{"compound": "Co4Ni", "space_group": "P4/mmm", "method": "r2SCAN", "magnetic moment per formula unit [μB]": 8.29}
{"compound": "ScMnCo", "space_group": "P4122", "method": "r2SCAN", "magnetic moment per formula unit [μB]": 3.67}
{"compound": "Ce2Pd4CuGa3", "space_group": "P-4m2", "method": "PBEsol", "remark": "another spin order may be lower", "magnetic moment per formula unit [μB]": 1.41}
{"compound": "PbTaSe2", "space_group": "P-6m2", "method": "SCAN", "magnetic moment per formula unit [μB]": 0.00}